Computed values

ordered Mg0.125Cd0.375Zn0.5O (Cm, No. 8) by GGA-PBEsol => unit cell volume 423.3 Å³, number of atoms in the cell 32
Ba2CaSnSe3S (Pm, No. 6) by HSE06 hybrid DFT => unit cell volume 246.8 Å³, number of formula units Z 1
TiNbSi2 (Immm) by GGA-PBEsol => volume of the unit cell 118.9 Å³, number of atoms in the cell 8
Na2SeO4 (Fddd) by PBE+D3(BJ) => conventional cell volume (Z = 8) 793.3 Å³
TmAlSi (Cmcm) by r2SCAN meta-GGA => volume of the unit cell (12 atoms) 225.4 Å³, volume per atom 18.78 Å³
Sc3InN4 (P2/c) by PET-OMAD-S (machine-learned potential) => conventional cell volume 183.7 Å³, number of formula units Z 2
MgCdCu2O4 (P4mm, No. 99) by PET-OMat-S (machine-learned potential) => volume of the conventional unit cell 115.9 Å³, number of formula units Z 1, volume per atom 14.48 Å³
Na4ZnAs2 (R-3m, No. 166) by WC => unit cell volume (hexagonal axes) 562.2 Å³, number of formula units Z 3, volume per atom 26.77 Å³
VMnZn (Ama2, No. 40) by GGA-PBE => unit cell volume (24 atoms) 314.1 Å³, volume per atom 13.09 Å³
HgSb4S8 (C2/c, No. 15) by BEEF-vdW => unit cell volume (Z = 8) 2866 Å³
ordered Ba0.5Sr0.5RuO3 (I-42m, No. 121) by GGA-PBEsol => cell volume (20 atoms) 245.1 Å³, volume per atom 12.26 Å³
Sr2YLaIr (P4/mmm, No. 123) by r2SCAN meta-GGA => cell volume V 195.0 Å³, number of formula units Z 1